Calculated properties

Formula & Space group & Functional & Remark & Magnetic moment [μB/formula unit] \\
\hline
CrSbO4 & Cmmm & r2SCAN+U & - & 0.00 \\
CsRbAl2F8 & P4/mmm & DFT (r2SCAN) & - & 0.00 \\
trigonal Sr2Y2Hf2O9 & P-3c1 & hybrid DFT (HSE06) & - & 0.00 \\
VS2 & R-3m & hybrid DFT (HSE06) & - & 1.00 \\
monoclinic KAgAu2Se2 & P2/c & hybrid DFT (HSE06) & - & 0.00 \\
La3Mg3Ru2 & C2/m & DFT (r2SCAN) & - & 0.00 \\
rhombohedral LiLu2TaO6 & R3 & r2SCANh & - & 0.00 \\
orthorhombic Ta3Ru5 & Pbam & DFT (r2SCAN) & - & 0.00 \\
CrNi6Bi & P4/mmm & MVS & another spin order may be lower & 3.20 \\
VFePtPd & I-4m2 & r2SCAN+rVV10 & doubtful & 1.20 \\
CsMoO3 & P21/m & r2SCAN+rVV10 & another spin order may be lower & 1.0 \\
rhombohedral V(OH)F & R3m & r2SCAN+rVV10 & - & 0.00 \\
IrCu2Ni & I4/mmm & N12 & another spin order may be lower & 0.52 \\
tetragonal MnGa2S4 & I-4 & r2SCAN+rVV10 & - & 0.00 \\
Ni2PtAl2Ge & P4/mmm & DFT (r2SCAN) & - & 0.00 \\
hexagonal GdPtP & P-6m2 & DFT-PBEsol & - & 7.09 \\
tetragonal RbPd4H3 & P4/mmm & DFT-PBEsol & - & 0.00 \\
orthorhombic Rb2PdS2 & Immm & r2SCAN+rVV10 & - & 0.00 \\
AsI3 & R-3 & HSE06+D3 & - & 0.00 \\
tetragonal BiCu15CdZn8Ge7S32 & P-4 & r2SCANh & - & 0.00 \\
trigonal TlPb2Se2F & P3m1 & r2SCAN+rVV10 & - & 0.00 \\
WRe & C2/m & DFT (r2SCAN) & - & 0.00 \\
AlB2-type MnB2 & P6/mmm & rVV10 & in its own antiferromagnetic order & 0.00 \\
MgNiO3 & P6322 & r2SCAN+U & - & 0.00 \\